Calculated properties

## Ca2Cu4Ga3 [#64]
DFT-r2SCAN results
energy above hull: 77 meV/atom
cohesive energy: 3.40 eV/atom
states at Fermi level: 0.36 per eV per atom
unenhanced Sommerfeld coefficient: 7.65 mJ/(mol K²)
density: 5.93 g/cm³

## Sr3Pd2Ag2Ge4 [Immm]
DFT-r2SCAN results
energy above hull: 28 meV/atom
cohesive energy: 3.77 eV/atom
states at Fermi level: 0.48 per eV per atom
unenhanced Sommerfeld coefficient: 12.4 mJ/(mol K²)
density: 6.44 g/cm³